First-principles data

LiTlHfF6 in P312 by r²SCAN+rVV10 => unit cell volume (9 atoms) 148.6 Å³, volume per atom 16.51 Å³
Pt8GeSi3 in Pm by PET-OMat-S (machine-learned potential) => cell volume V (12 atoms) 183.3 Å³
hexagonal Ge2Bi2Te5 in P-3m1 by rev-vdW-DF2 => unit cell volume 281.2 Å³, number of formula units Z 1, volume per atom 31.25 Å³
Ta3FeBi2O12 in Pc by r²SCANh => volume of the unit cell 453.2 Å³, number of atoms in the cell 36
NpTlLiF6 in P-31c by r²SCAN+U => unit cell volume 329.4 Å³, number of atoms in the cell 18
CdZn2O3 in Cc by HSE06 => unit cell volume 317.3 Å³, number of formula units Z 4, volume per atom 13.22 Å³
FeAg2O2 in R-3m by PET-OMat-S (machine-learned potential) (remark: doubtful: it relaxed to a cell whose proportions differ from the given one's by over 8%) => volume of the unit cell (hexagonal axes, 15 atoms) 184.9 Å³, volume per atom 12.33 Å³
ZrLuO3I in C2/m by optB86b-vdW => unit-cell volume (24 atoms) 429.1 Å³
PbSi2Ge2 in Cm by HSE06 => volume of the unit cell (Z = 4) 491.2 Å³
PaRhTe2 in P21/m by r²SCAN+rVV10 => cell volume 232.2 Å³, number of atoms in the cell 8
Co4Mn2PdFe2 in C2/m by PET-OMat-S (machine-learned potential) => cell volume (18 atoms) 207.1 Å³
Li2MnCO3F2 in Pbam by r2SCAN => volume of the unit cell 352.8 Å³, number of formula units Z 4
Sn2GeSi in R3m by LAK => unit cell volume (hexagonal axes) 356.9 Å³, number of formula units Z 3
chalcopyrite GaAgTe2 by r²SCAN+rVV10 => cell volume V (Z = 4) 482.2 Å³
HgMnS2 in Cm by AM05 => conventional cell volume (Z = 2) 182.5 Å³
Ag6SbPS6 in R3 by PBEsol+D3(BJ) => unit cell volume (hexagonal axes, 42 atoms) 788.0 Å³